DFT results

With DFT-r2SCAN, we obtain for BaCaZr2O6 (space group Imm2, No. 44) a NLO coefficient d_powder of 1.45 pm/V, a largest second-harmonic generation d coefficient for all-parallel polarisations of 3.12 pm/V and a Miller δ of 0.037 pm/V.